DFT results

Task: estimate the r2SCAN+U result for YVF<sub>6</sub> in Fm-3m.
Answer: cell volume per atom 17.4 Å^3/atom

Task: estimate the r2SCAN+U result for TaVO<sub>4</sub> in P2/c.
Answer: convex hull distance ΔE<sub>hull</sub> 0.0 meV per atom, density 7.48 g/cm^3 and formation enthalpy with spin-orbit coupling -2.954 eV per atom

Task: estimate the r2SCAN+rVV10 result for P63/mmc Dy(0001) on F-43m GaSb(110).
Answer: d<sub>min</sub> (film–substrate) 2.84 Å and interfacial dipole energy -0.87 eV

Task: estimate the EAM (force field) result for the (0001) surface of Ta<sub>3</sub>W in R-3m (t<sub>film</sub> = 5.6 Å).
Answer: specific surface energy 2.71 J m-2

Task: estimate the DFT-r2SCAN result for Sr2La4Sn3O2 in I4/mmm.
Answer: bulk modulus B<sub>0</sub> 53 GPa

Q: What does DFT-r2SCAN give for Pt<sub>5</sub>Sb<sub>2</sub> in C2/c?
A: The 5d-projected local density of states at the Fermi level per eV per platinum atom is 0.37, the 5s-projected local density of states at the Fermi level per eV per antimony atom is 0.067 and the 5p-projected local density of states at the Fermi level per eV per antimony atom is 0.38.

Task: estimate the rVV10 result for ZrP2O6F2 in P-3m1.
Answer: theoretical E<sub>g</sub>^dir 4.106 eV

Q: What does HSE06 with spin–orbit coupling give for Cu2ZnSnTe2Se2 in C2?
A: The smallest principal value of intrinsic σ/τ at room temperature is 4.5e-05 ×10¹⁸ per Ω m s, the smallest principal value of intrinsic σ/τ at 600 K is 0.019 ×10¹⁸ per Ω m s and the smallest principal value of intrinsic σ/τ at 900 K is 0.20 ×10¹⁸ per Ω m s.

Task: estimate the HSE06 with spin–orbit coupling result for an AlGaN (Al content 93.75%)/AlGaN (Al content 18.75%) heterostructure grown on GaN(0001).
Answer: conduction band lineup (Al<sub>0.1875</sub>Ga<sub>0.8125</sub>N measured from Al<sub>0.9375</sub>Ga<sub>0.0625</sub>N) -1.014 eV, theoretical band gap of Al<sub>0.9375</sub>Ga<sub>0.0625</sub>N 4.930 eV and theoretical band gap of Al<sub>0.1875</sub>Ga<sub>0.8125</sub>N 3.572 eV

Task: estimate the DFT-r2SCAN result for ZrTi<sub>2</sub> in Cmcm.
Answer: width of the hyperbolic region 0.00 eV and average imaginary part of the interband relative permittivity (800–2500 nm) 46

Task: estimate the DFT-PBEsol result for Pb<sub>2</sub>AsI in R3m.
Answer: formation energy -0.32 eV per atom

Q: What does r2SCAN+rVV10 shifted to the HSE06 gap give for Tl<sub>4</sub>PaSe<sub>4</sub> in C2/m?
A: The refractive index in the long-wavelength limit is 2.78, the high-frequency dielectric constant is 7.72, the index of refraction n for 589 nm light is 2.99, the birefringence in the long-wavelength limit is 0.029, the birefringence (λ = 589 nm) is 0.115 and the direct absorption onset at α = 1 μm⁻¹ is 1.86 eV.

Task: estimate the vdW-DF result for Ba<sub>2</sub>Li<sub>4</sub>Sn<sub>2</sub>SeS<sub>5</sub>Te<sub>2</sub> in Cm.
Answer: electron effective mass 0.49 m0

Task: estimate the DFT-r2SCAN result for BaMo<sub>2</sub>O<sub>4</sub> in Imma.
Answer: cell volume per atom 14.4 Å^3/atom

Q: What does r2SCAN+U give for YMoO<sub>4</sub> in C2/c?
A: The valence-band hole effective mass at an angle of 4° to the reciprocal axis a* is 6.8 m0, the hole effective mass along the b axis is 19 m0 and the m<sub>h</sub> at 4° to [001] is 22 m0.

Q: What does BEEF-vdW give for UPt<sub>2</sub>Sn in P6<sub>3</sub>/mmc (ε<sub>biax</sub> = +2.4% in the (0001) plane, all other strains zero)?
A: The DOS within ~0.2 eV of E<sub>F</sub> is 1.260 states/eV per atom, the spin polarisation of the electronic states near the Fermi level is 39.95 % and the largest local magnetic moment (spin contribution) is 2.240 μ_B.